DFT results

r2SCAN+rVV10 run on Ba8Rh3Se (R-3m) finished: theoretical layer band gap = 0.00 eV
HSE06 run on monoclinic Ga₂Te₅ (C2/m) finished: theoretical layer band gap = 1.53 eV
r2SCAN+rVV10 run on trigonal BiTeI (P3m1) finished: theoretical layer band gap = 1.87 eV, theoretical layer least direct gap = 2.21 eV, theoretical layer band gap with spin-orbit coupling = 0.82 eV
r2SCAN+rVV10 run on PaOBr2 (R3m) finished: theoretical layer band gap = 0.00 eV, theoretical layer gap of one spin = 3.13 eV